Simulation summary

r²SCAN+rVV10 with HSE06 band edges run on cristobalite-like GeSe2 (space group I-42d), interstitial Ge finished: zero phonon line (hole capture at charge +1) = 1.35 eV, relaxation energy (hole capture at charge +1) = 0.87 eV, mean phonon energy (hole capture at charge +1) = 15 meV, lower bound on the Huang Rhys factor (hole capture at charge +1) = 57.8, classical barrier to nonradiative capture (hole capture at charge +1) = 0.07 eV
r²SCAN+rVV10 with HSE06 band edges run on Er2MgSe4 (space group Fd-3m), Mg on Er's site (remark: further charges may be stable) finished: zero phonon line (electron capture at charge 0) = 1.82 eV, relaxation energy (electron capture at charge 0) = 0.57 eV, mean phonon energy (electron capture at charge 0) = 20 meV, lower bound on the Huang Rhys factor (electron capture at charge 0) = 28.9, classical barrier to nonradiative capture (electron capture at charge 0) = 0.68 eV, emission peak if radiative (electron capture at charge 0) = 1.25 eV
r²SCAN with HSE06 band edges run on chalcopyrite CuBSe2, Se(i) center finished: zero phonon line (hole capture at charge -2) = 1.71 eV, relaxation energy (hole capture at charge -2) = 0.24 eV, emission peak if radiative (hole capture at charge -2) = 1.47 eV, emission width at 300 K (hole capture at charge -2) = 0.27 eV
r²SCAN with HSE06 band edges run on double perovskite Ba2YSbO6 (space group Fm-3m, cubic), V(Ba) center (remark: further charges may be stable) finished: zero phonon line (electron capture at charge -1) = 4.93 eV, relaxation energy (electron capture at charge -1) = 0.99 eV, mean phonon energy (electron capture at charge -1) = 51 meV, lower bound on the Huang Rhys factor (electron capture at charge -1) = 19.3, classical barrier to nonradiative capture (electron capture at charge -1) = 3.94 eV, emission peak if radiative (electron capture at charge -1) = 3.94 eV
r²SCAN+rVV10 with HSE06 band edges run on Ga1 Se1 (space group C2/m, monoclinic), N(Se) center, site 4i at 0.34 0 0.32 finished: zero phonon line (electron capture at charge 0) = 1.56 eV, relaxation energy (electron capture at charge 0) = 0.28 eV, mean phonon energy (electron capture at charge 0) = 28 meV, lower bound on the Huang Rhys factor (electron capture at charge 0) = 9.9, classical barrier to nonradiative capture (electron capture at charge 0) = 1.47 eV, emission peak if radiative (electron capture at charge 0) = 1.28 eV
r²SCAN with HSE06 band edges run on Ga4 O9 Sr3 (space group P-1, triclinic), Mg(Ga) center, site 2i at 0.39 0.17 0.8 finished: zero phonon line (electron capture at charge 0) = 3.10 eV, relaxation energy (electron capture at charge 0) = 1.21 eV, mean phonon energy (electron capture at charge 0) = 44 meV, lower bound on the Huang Rhys factor (electron capture at charge 0) = 27.8, classical barrier to nonradiative capture (electron capture at charge 0) = 0.73 eV, emission peak if radiative (electron capture at charge 0) = 1.89 eV
r²SCAN with HSE06 band edges run on Ge1 O6 Ta2 (space group Cc, monoclinic), Ta(i) center (remark: further charges may be stable) finished: zero phonon line (hole capture at charge +3) = 1.90 eV, relaxation energy (hole capture at charge +3) = 1.00 eV, mean phonon energy (hole capture at charge +3) = 61 meV, emission peak if radiative (hole capture at charge +3) = 0.89 eV, emission width at 300 K (hole capture at charge +3) = 0.64 eV
r²SCAN+rVV10 with HSE06 band edges run on Ba2 Ge1 S10 Sb4 (space group P42/mbc, tetragonal), Fe(Sb) center, site 8h at 0.04 0.84 0 finished: zero phonon line (hole capture at charge -1) = 1.03 eV, relaxation energy (hole capture at charge -1) = 0.39 eV, mean phonon energy (hole capture at charge -1) = 29 meV, lower bound on the Huang Rhys factor (hole capture at charge -1) = 13.5, classical barrier to nonradiative capture (hole capture at charge -1) = 0.27 eV, emission peak if radiative (hole capture at charge -1) = 0.64 eV
r²SCAN with HSE06 band edges run on CaAl2O4 (space group P21/m), Ca on Al's site, site 2e at 0.35 0.25 0.87 (remark: further charges may be stable) finished: zero phonon line (electron capture at charge 0) = 5.28 eV, relaxation energy (electron capture at charge 0) = 1.30 eV, mean phonon energy (electron capture at charge 0) = 75 meV, lower bound on the Huang Rhys factor (electron capture at charge 0) = 17.2, classical barrier to nonradiative capture (electron capture at charge 0) = 3.05 eV, emission peak if radiative (electron capture at charge 0) = 3.98 eV
r²SCAN+rVV10 with HSE06 band edges run on Bi2 S2 Te1 (space group R3m, rhombohedral), Te(S) center, site 3a at 0 0 0.83 finished: zero phonon line (electron capture at charge +2) = 0.64 eV, relaxation energy (electron capture at charge +2) = 0.52 eV, mean phonon energy (electron capture at charge +2) = 17 meV, lower bound on the Huang Rhys factor (electron capture at charge +2) = 29.9, classical barrier to nonradiative capture (electron capture at charge +2) = 0.01 eV
r²SCAN with HSE06 band edges run on Ga1 In1 O4 Zn1 (space group Cmcm, orthorhombic), Mn(Zn) center finished: zero phonon line (hole capture at charge 0) = 1.51 eV
r²SCAN with HSE06 band edges run on O2 Zr1 (space group Pca21, orthorhombic), P(O) center, site 4a at 0.13 0.43 0.36 (remark: further charges may be stable) finished: zero phonon line (hole capture at charge -1) = 3.09 eV, mean phonon energy (hole capture at charge -1) = 59 meV, emission peak if radiative (hole capture at charge -1) = 2.19 eV
r²SCAN with HSE06 band edges run on xenotime-type ScAsO4, V(O) center (remark: further charges may be stable) finished: zero phonon line (electron capture at charge +2) = 3.52 eV, classical barrier to nonradiative capture (electron capture at charge +2) = 0.04 eV
r²SCAN with HSE06 band edges run on Ag1 F6 Mg1 Y1 (space group P42nm, tetragonal), Y(Mg) center finished: zero phonon line (hole capture at charge -1) = 3.16 eV, relaxation energy (hole capture at charge -1) = 1.38 eV, mean phonon energy (hole capture at charge -1) = 35 meV, lower bound on the Huang Rhys factor (hole capture at charge -1) = 39.3, classical barrier to nonradiative capture (hole capture at charge -1) = 0.57 eV, emission peak if radiative (hole capture at charge -1) = 1.78 eV
DD-RSH-CAM run on tetragonal BaTiO3 (space group P4mm, tetragonal), Mo(Ba) center (remark: By its imaginary polar vibration the perfect crystal would distort at 0 K, and these numbers are for the undistorted form) finished: zero phonon line (electron capture at charge +4) = 2.22 eV, relaxation energy (electron capture at charge +4) = 1.21 eV, mean phonon energy (electron capture at charge +4) = 85 meV, lower bound on the Huang Rhys factor (electron capture at charge +4) = 14.2, classical barrier to nonradiative capture (electron capture at charge +4) = 0.21 eV, emission peak if radiative (electron capture at charge +4) = 1.01 eV
r²SCAN with HSE06 band edges run on Ba1 Bi1 O6 Sb1 (space group P-31c, trigonal), Nd(Bi) center finished: zero phonon line (electron capture at charge -1) = 0.99 eV, relaxation energy (electron capture at charge -1) = 0.91 eV, mean phonon energy (electron capture at charge -1) = 47 meV, lower bound on the Huang Rhys factor (electron capture at charge -1) = 19.4, classical barrier to nonradiative capture (electron capture at charge -1) = 0.00 eV
r²SCAN with HSE06 band edges run on calcite-type ZnCO3, Cu(Zn) center finished: zero phonon line (hole capture at charge -1) = 3.42 eV, relaxation energy (hole capture at charge -1) = 0.95 eV, mean phonon energy (hole capture at charge -1) = 89 meV, lower bound on the Huang Rhys factor (hole capture at charge -1) = 10.6, classical barrier to nonradiative capture (hole capture at charge -1) = 1.61 eV, emission peak if radiative (hole capture at charge -1) = 2.47 eV
r²SCAN+rVV10 with HSE06 band edges run on Au1 Ba1 La1 S2 Se1 (space group Cmcm, orthorhombic), Zr(La) center (remark: further charges may be stable) finished: zero phonon line (hole capture at charge 0) = 1.76 eV, relaxation energy (hole capture at charge 0) = 0.40 eV, mean phonon energy (hole capture at charge 0) = 26 meV, lower bound on the Huang Rhys factor (hole capture at charge 0) = 15.6, classical barrier to nonradiative capture (hole capture at charge 0) = 1.15 eV, emission peak if radiative (hole capture at charge 0) = 1.36 eV
r²SCAN with HSE06 band edges run on B-Ta2O5 (space group C2/c, monoclinic), Ga(Ta) center (remark: further charges may be stable) finished: zero phonon line (electron capture at charge -1) = 3.46 eV, relaxation energy (electron capture at charge -1) = 1.44 eV, mean phonon energy (electron capture at charge -1) = 53 meV, lower bound on the Huang Rhys factor (electron capture at charge -1) = 27.5, classical barrier to nonradiative capture (electron capture at charge -1) = 0.70 eV, emission peak if radiative (electron capture at charge -1) = 2.02 eV
r²SCAN with HSE06 band edges run on Ag2 Ba1 Mg1 O8 V2 (space group P-3, trigonal), Ba(Ag) center (remark: further charges may be stable) finished: zero phonon line (hole capture at charge 0) = 3.54 eV, relaxation energy (hole capture at charge 0) = 0.89 eV, mean phonon energy (hole capture at charge 0) = 73 meV, lower bound on the Huang Rhys factor (hole capture at charge 0) = 12.2, classical barrier to nonradiative capture (hole capture at charge 0) = 1.96 eV, emission peak if radiative (hole capture at charge 0) = 2.64 eV
HSE run on Cd8 Se1 Te7 (space group F-43m, cubic), Te(i) center finished: zero phonon line (electron capture at charge +1) = 1.14 eV, relaxation energy (electron capture at charge +1) = 0.28 eV, mean phonon energy (electron capture at charge +1) = 17 meV, classical barrier to nonradiative capture (electron capture at charge +1) = 0.67 eV, emission peak if radiative (electron capture at charge +1) = 0.86 eV, emission width at 300 K (electron capture at charge +1) = 0.29 eV
r²SCAN with HSE06 band edges run on Al3 Ga1 N4 (space group P-43m, cubic), N(Al) center finished: zero phonon line (hole capture at charge 0) = 2.45 eV, relaxation energy (hole capture at charge 0) = 1.27 eV, mean phonon energy (hole capture at charge 0) = 38 meV, lower bound on the Huang Rhys factor (hole capture at charge 0) = 33.8, classical barrier to nonradiative capture (hole capture at charge 0) = 0.27 eV, emission peak if radiative (hole capture at charge 0) = 1.18 eV
HSE run on HfZr3O8 (space group P1), N on O's site, site 1a at 0.34 0.36 0.4 (remark: further charges may be stable) finished: zero phonon line (electron capture at charge 0) = 3.39 eV, relaxation energy (electron capture at charge 0) = 1.20 eV, mean phonon energy (electron capture at charge 0) = 55 meV, lower bound on the Huang Rhys factor (electron capture at charge 0) = 21.7, classical barrier to nonradiative capture (electron capture at charge 0) = 1.00 eV, emission peak if radiative (electron capture at charge 0) = 2.19 eV
r²SCAN+rVV10 with HSE06 band edges run on Cd1 Se2 Zn1 (space group R3m, rhombohedral), Se(i) center finished: zero phonon line (electron capture at charge +1) = 1.50 eV, relaxation energy (electron capture at charge +1) = 0.27 eV, emission peak if radiative (electron capture at charge +1) = 1.23 eV, emission width at 300 K (electron capture at charge +1) = 0.29 eV
HSE run on rutile TiO2 (space group P42/mnm, tetragonal), Nb(Ti) center (remark: further charges may be stable) finished: zero phonon line (hole capture at charge 0) = 3.07 eV, relaxation energy (hole capture at charge 0) = 0.94 eV, mean phonon energy (hole capture at charge 0) = 79 meV, lower bound on the Huang Rhys factor (hole capture at charge 0) = 11.9, classical barrier to nonradiative capture (hole capture at charge 0) = 1.20 eV, emission peak if radiative (hole capture at charge 0) = 2.13 eV
HSE run on sinoite (Si2ON2), Cl(N) center finished: zero phonon line (hole capture at charge -1) = 4.18 eV, emission width at 300 K (hole capture at charge -1) = 0.79 eV
r²SCAN+rVV10 with HSE06 band edges run on α-GeTe (space group R3m), Te vacancy finished: zero phonon line (hole capture at charge +1) = 0.51 eV, relaxation energy (hole capture at charge +1) = 0.13 eV, mean phonon energy (hole capture at charge +1) = 13 meV, lower bound on the Huang Rhys factor (hole capture at charge +1) = 9.4, classical barrier to nonradiative capture (hole capture at charge +1) = 0.29 eV, emission peak if radiative (hole capture at charge +1) = 0.38 eV
HSE run on Al8 As7 Sb1 (space group F-43m, cubic), As(Al) center, site 16e at 0.13 0.13 0.13 finished: zero phonon line (hole capture at charge 0) = 0.94 eV, relaxation energy (hole capture at charge 0) = 0.16 eV, mean phonon energy (hole capture at charge 0) = 34 meV, lower bound on the Huang Rhys factor (hole capture at charge 0) = 4.6, classical barrier to nonradiative capture (hole capture at charge 0) = 0.98 eV, emission peak if radiative (hole capture at charge 0) = 0.78 eV
r²SCAN+rVV10 with HSE06 band edges run on Ca2SiSe4 (space group Pnma), Si on Se's site, site 8d at 0.17 0.54 0.26 (remark: further charges may be stable) finished: zero phonon line (electron capture at charge +1) = 2.13 eV, classical barrier to nonradiative capture (electron capture at charge +1) = 0.02 eV
r²SCAN with HSE06 band edges run on Ca1 F4 Sr1 (space group R-3m, rhombohedral), O(F) center, site 6c at 0 0 0.38 finished: zero phonon line (electron capture at charge 0) = 4.99 eV, relaxation energy (electron capture at charge 0) = 1.82 eV, mean phonon energy (electron capture at charge 0) = 38 meV, lower bound on the Huang Rhys factor (electron capture at charge 0) = 48.5, emission peak if radiative (electron capture at charge 0) = 3.16 eV
r²SCAN with HSE06 band edges run on Bi2 Ge1 O5 (space group Cmc21, orthorhombic), Sn(Bi) center finished: zero phonon line (hole capture at charge -1) = 2.21 eV, relaxation energy (hole capture at charge -1) = 1.11 eV, mean phonon energy (hole capture at charge -1) = 42 meV, lower bound on the Huang Rhys factor (hole capture at charge -1) = 26.5, classical barrier to nonradiative capture (hole capture at charge -1) = 0.27 eV, emission peak if radiative (hole capture at charge -1) = 1.10 eV
r²SCAN with HSE06 band edges run on B2 Ba1 O6 Zr1 (space group R-3, rhombohedral), K(Ba) center (remark: further charges may be stable) finished: zero phonon line (electron capture at charge 0) = 4.88 eV, relaxation energy (electron capture at charge 0) = 1.33 eV, mean phonon energy (electron capture at charge 0) = 79 meV, lower bound on the Huang Rhys factor (electron capture at charge 0) = 16.8, classical barrier to nonradiative capture (electron capture at charge 0) = 2.36 eV, emission peak if radiative (electron capture at charge 0) = 3.54 eV